First-principles data

SrPdCuSb2 (space group P4/nmm)
functional: DFT-r2SCAN
stiffness coefficient c11: 97.4 GPa
stiffness coefficient c12: 56.9 GPa
stiffness coefficient c13: 61.9 GPa
stiffness coefficient c33: 113 GPa
stiffness coefficient c66: 27.4 GPa

SrCaZnP2 (space group Cmc21)
functional: DFT-r2SCAN
stiffness coefficient c44: 25.8 GPa
stiffness coefficient c55: 37.3 GPa
stiffness coefficient c66: 37.2 GPa

Pt3Si (space group P21/m)
functional: DFT-r2SCAN
stiffness coefficient c11: 307 GPa
stiffness coefficient c12: 199 GPa
stiffness coefficient c13: 174 GPa
stiffness coefficient c22: 300 GPa
stiffness coefficient c23: 193 GPa
stiffness coefficient c33: 219 GPa

Cu2ZnAl (space group Pmm2)
functional: DFT-r2SCAN
stiffness coefficient c44: 47.5 GPa
stiffness coefficient c55: 73.3 GPa
stiffness coefficient c66: 87.2 GPa

PdSb2O6 (space group P4_2/mnm, no. 136)
functional: DFT-r2SCAN
stiffness coefficient c11: 240 GPa
stiffness coefficient c12: 175 GPa
stiffness coefficient c13: 139 GPa
stiffness coefficient c33: 404 GPa
stiffness coefficient c44: 73.1 GPa
stiffness coefficient c66: 184 GPa

In2Ni4La3 (space group C2/m, no. 12)
functional: DFT-r2SCAN
stiffness coefficient c46: -0.3 GPa

CuPt2Ni7 (space group P-1, no. 2)
functional: DFT-r2SCAN
stiffness coefficient c24: -14.7 GPa
stiffness coefficient c25: 15.5 GPa
stiffness coefficient c26: 6.0 GPa
stiffness coefficient c34: 9.2 GPa
stiffness coefficient c35: -27.9 GPa
stiffness coefficient c36: 25.6 GPa

Zr6PtSn (space group Pm-3)
functional: DFT-r2SCAN
stiffness coefficient c11: 217 GPa
stiffness coefficient c12: 68.7 GPa
stiffness coefficient c44: 36.9 GPa

Pd4Y3La (space group Pm, no. 6)
functional: DFT-r2SCAN
stiffness coefficient c44: 29.3 GPa
stiffness coefficient c55: 24.5 GPa
stiffness coefficient c66: 34.6 GPa
stiffness coefficient c15: -2.4 GPa
stiffness coefficient c25: 1.1 GPa
stiffness coefficient c35: -1.4 GPa

RhZnCa2O6 (space group P2_1/c, no. 14)
functional: DFT-r2SCAN
stiffness coefficient c44: 84.8 GPa
stiffness coefficient c55: 66.5 GPa
stiffness coefficient c66: 50.0 GPa
stiffness coefficient c15: 4.4 GPa
stiffness coefficient c25: -1.6 GPa
stiffness coefficient c35: 4.8 GPa

AgPd2O3 (space group P-3m1)
functional: DFT-r2SCAN
stiffness coefficient c11: 184 GPa
stiffness coefficient c12: 74.9 GPa
stiffness coefficient c13: 59.3 GPa
stiffness coefficient c33: 109 GPa
stiffness coefficient c44: 14.6 GPa
stiffness coefficient c14: 5.1 GPa

Bi6Rh7Ca4 (space group Im-3m, no. 229)
functional: DFT-r2SCAN
stiffness coefficient c11: 165 GPa
stiffness coefficient c12: 62.8 GPa
stiffness coefficient c44: 53.9 GPa